With r2SCAN+D3(BJ), we obtain for Y2CuSe (Cmcm) a unit cell volume of 361.8 Å³ and a number of atoms in the cell of 16.

With r2SCAN+rVV10, we obtain for Tm16BiTe26 (C2/m) a unit cell volume of 2883 Å³ and a number of formula units Z of 2.

Calculations on corundum-type Mg$_{4}$Nb$_{2}$O$_{9}$ with B3LYP yield a unit cell volume of 328.5 Å³ and a number of atoms in the cell of 30.

With r2SCAN meta-GGA, we obtain for C1 Ge1 Lu1 Tc2 (Cmcm, No. 63) a unit cell volume (20 atoms) of 302.2 Å³.

With PET-MAD-S 1.6+D3(BJ) (machine-learned potential), we obtain for In2S3 (R-3m) a unit cell volume (hexagonal axes, Z = 3) of 334.0 Å³ and a volume per atom of 22.27 Å³.

With PET-OMAD-S (machine-learned potential), we obtain for Ge3 Se2 Sn1 Te2 (C2/m, No. 12) a unit cell volume of 396.2 Å³ and a number of atoms in the cell of 16.

With DFT (PBEsol), we obtain for In4AlP4Sb (Imm2) a unit cell volume of 517.8 Å³ and a number of formula units Z of 2.

With DFT (PBEsol), we obtain for In2Ga2PAs3 (P3m1) a unit cell volume (8 atoms) of 197.7 Å³.

Calculations on O3-sodium cobalt oxide (R$\bar{3}$m, No. 166) with DFT (PBE) yield a unit cell volume (hexagonal axes) of 116.2 Å³ and a number of formula units Z of 3.

Calculations on In4 Pt1 Sr1 (Cmcm, No. 63) with r2SCAN meta-GGA yield a unit cell volume (24 atoms) of 591.1 Å³.

With DFT (PBE), we obtain for Hg1 Pb1 Te2 (P3m1, No. 156) a unit cell volume of 169.5 Å³ and a number of atoms in the cell of 4.

Calculations on Ag1 Al1 (R$\bar{3}$m, No. 166) with PET-MAD-S 1.6 (machine-learned potential) yield a unit cell volume (hexagonal axes) of 198.9 Å³, a number of atoms in the cell of 12 and a volume per atom of 16.58 Å³.

Calculations on Cs2InScBr6 (Fm-3m) with DFT (PBEsol) yield a unit cell volume (Z = 4) of 1479 Å³ and a volume per atom of 36.97 Å³.

Calculations on N2 Sr1 Ti1 (P4/nmm, No. 129) with CHGNet 0.3.0+D3(BJ) (machine-learned potential) yield a unit cell volume (8 atoms) of 113.5 Å³.

With PET-OMAD-S (machine-learned potential), we obtain for Al4 As4 In1 Sb1 (Imm2, No. 44) a unit cell volume (20 atoms) of 499.7 Å³.

With SevenNet-0 (machine-learned potential), we obtain for rubidium tetrachlorochromate(II) (Rb$_{2}$CrCl$_{4}$) (I4/mmm, No. 139) a unit cell volume of 414.7 Å³, a number of atoms in the cell of 14 and a volume per atom of 29.62 Å³.

Calculations on SnSb2Te4 (R-3m) with DFT-LDA yield a unit cell volume (hexagonal axes, 21 atoms) of 656.2 Å³.

With r2SCAN meta-GGA, we obtain for Al1 Mo4 N5 (Pm, No. 6) a unit cell volume (80 atoms) of 776.0 Å³.

With DFT-LDA, we obtain for Mg1 O3 Zn2 (P3m1, No. 156) a unit cell volume of 68.33 Å³, a number of formula units Z of 1 and a volume per atom of 11.39 Å³.

With rev-vdW-DF2, we obtain for Mo1 Se1 Te1 (P6$_{3}$mc, No. 186) a unit cell volume of 136.6 Å³, a number of atoms in the cell of 6 and a volume per atom of 22.77 Å³.

Calculations on Cu6ZnSn (P21/m) with r2SCAN meta-GGA yield a unit cell volume of 207.5 Å³ and a number of atoms in the cell of 16.

With HSEsol, we obtain for Ni2 Ta1 W5 (P$\bar{4}$m2, No. 115) a unit cell volume (Z = 1) of 116.0 Å³.

With HSE06 hybrid DFT, we obtain for Mg1 Te2 Zn1 (P3m1, No. 156) a unit cell volume of 125.6 Å³, a number of formula units Z of 1 and a volume per atom of 31.41 Å³.

Calculations on Zr2Si6C5Ge3 (P3m1) with rev-vdW-DF2 yield a unit cell volume (Z = 1) of 234.9 Å³.